Simulation summary

Task: estimate the DFT-r2SCAN result for Y2Ag3Ga (Pmm2, No. 25).
Answer: bulk modulus B 77 GPa

Task: estimate the DFT-r2SCAN result for La4Pt2Cu5 (P2/m).
Answer: imaginary dielectric function ε_2 (interband only) at 0.5 eV 80, imaginary dielectric function ε_2 (interband only) at 0.75 eV 49, imaginary dielectric function ε_2 (interband only) at 1 eV 34, imaginary dielectric function ε_2 (interband only) at 1.25 eV 28, imaginary dielectric function ε_2 (interband only) at 1.5 eV 21 and imaginary dielectric function ε_2 (interband only) at 2 eV 13

Q: What does DFT-r2SCAN give for TiVGeC (P-6m2, No. 187)?
A: The net magnetization is 0.00 Bohr magnetons per atom.

Task: estimate the DFT-r2SCAN result for YPt3Sn (I4mm, No. 107).
Answer: lightness (L*) 79, a* value -3, CIE 1976 b* coordinate 3 and C*_ab 4

Q: What does DFT-r2SCAN give for Cu2ZnHfS4 (P-42m, No. 111) (remark: doubtful)?
A: The hole effective mass m_h* harmonically averaged over directions is 1.260 m₀.

Q: What does r²SCAN+U give for ZnCrAsO6 (P42nm, No. 102)?
A: The absolute value of eQV_zz/h at the chromium nucleus is 19.1 MHz, the highest NQR transition frequency for Cr is 9.75 MHz, the electric field gradient V_zz at As is -7.01 ×10²¹ V/m², the asymmetry parameter η of the As EFG tensor is 0.13, the absolute value of eQV_zz/h at the arsenic nucleus is 52.7 MHz and the highest NQR transition frequency for As is 26.4 MHz.

Task: estimate the r²SCAN+rVV10 shifted to the HSE06 gap result for Ga2SbTe4 (P4/nnc, No. 126).
Answer: n(0) 3.46, optical permittivity ε_opt 12.0, n(589 nm) 4.29, optical anisotropy Δn in the long-wavelength limit 0.278, birefringence Δn at 589 nm 0.461 and optical absorption edge at 1 μm⁻¹ (direct transitions only) 1.56 eV

Q: What does DFT-r2SCAN give for Co2PtSn4 (R-3m, No. 166)?
A: The formation enthalpy is -0.10 eV/atom.

Q: What does DFT-r2SCAN give for Nb2RuAu (I4/mmm, No. 139)?
A: The reflectivity for light of wavelength 450 nm is 58 %, the reflectivity for light of wavelength 550 nm is 64 %, the reflectivity for light of wavelength 633 nm is 65 % and the reflectivity for light of wavelength 650 nm is 65 %.

Task: estimate the r²SCAN+rVV10 result for C12H10Br4Hg2N4 (P-1, No. 2).
Answer: energy above the convex hull 279 meV per atom, crystal binding energy relative to isolated atoms 4.50 eV/atom, calculated density 3.56 g/cm³ and formation enthalpy with spin-orbit coupling -0.050 eV/atom

Q: What does DFT-PBEsol give for VAu3 (P4/mmm, No. 123) (remark: not the ground state; doubtful; without LO-TO splitting)?
A: The highest optical phonon frequency at Γ is 248 cm^-1.

Task: estimate the DFT-PBEsol result for U3TiGe5 (P63/mcm).
Answer: current-weighted MFP at 300 K 3.3 nm and spin polarisation of the current towards the majority spin -1 %